Computed values

At the r²SCAN level, hexagonal Al5InLa5 (space group P-6m2) shows a Fermi-level density of states of 0.68 per eV per atom.